First-principles data

Li3BiBr6 (space group R3) | DFT-HSE06 | calculated smallest direct gap 4.30 eV
SnPbS2 (space group No. 26) | DFT-HSE06 | calculated bandgap energy 1.18 eV; vs observed: SnPbS2 (Pnma): optical gap = 1.05 eV
TiTa3C4 (space group No. 123) | DFT-PBEsol | phonon contribution to the basal-plane electrical resistivity at room temperature 16.06 micro-ohm cm | ρc (phonon-limited, 300 K) 16.54 micro-ohm cm | λep 0.639 | electron mean free path at room temperature 5.269 nm
Si3P2 (space group No. 74) | DFT-r2SCAN | magnetic moment per atom 0.00 Bohr magnetons per atom
Ti2HfC3 (space group No. 164), (10-10)-oriented surface, 8.2 Å film | DFT-PBE | surface energy 3.98 J m-2
ScTi3O6 (space group R3), double counting: following, kelvin: 600 | PBEsol+DMFT at 600 K, paramagnetic | band gap of the paramagnetic state from DMFT 0.0 eV | correlation-induced mass enhancement calculated with DMFT 1.8 | electronic specific heat coefficient γ per formula unit from dynamical mean-field theory 21.1 mJ/(mol K²) | largest long-time local moment (z component, paramagnetic DMFT) 0.6 μB | largest single-axis instantaneous local moment from dynamical mean-field theory 1.41 μB
rutile OsO2, +3% biaxial strain in the (001) plane | DFT-PBEsol | minimum optical phonon frequency ω_min at the Γ point (imaginary modes negative) 155.9 cm^-1
Mn2Mg3LiTe6 (space group No. 115) | DFT-r2SCAN | mass density 4.07 g/cm3 | decomposition energy ΔEd (compound minus competing phases) 63 meV/atom | energy of cohesion 3.05 eV/atom | density of states at the Fermi energy 0.23 per eV per atom
MnSrSb2 (space group No. 62) | DFT-r2SCAN | magnetic moment per atom 0.00 Bohr magnetons per atom
MgPbBr4 (space group No. 13) | DFT-HSE06 | calculated bandgap energy 3.87 eV
InZr2C MAX phase (space group No. 194), (10-10)-oriented surface, 8.7 Å film | DFT-PBEsol | surface energy 2.35 J m-2
Tl2Pt3S4 (space group Immm) | DFT-HSE06 | calculated smallest direct gap 1.60 eV
Nb3Ta2Ba2O9 (space group No. 123) | DFT-r2SCAN | calculated bandgap energy 0.00 eV
CuRbBr2 (space group No. 84) | DD-r2SCANH with spin-orbit coupling | DD-r²SCANH Eg(min. direct) − Eg(fundamental) 0.00 eV
HgIrAc2 (space group No. 225) | DFT-r2SCAN | atomic volume 28.6 A^3/atom
TaTc2P (space group Fm-3m) | DFT-PBE | formation enthalpy -0.27 eV/atom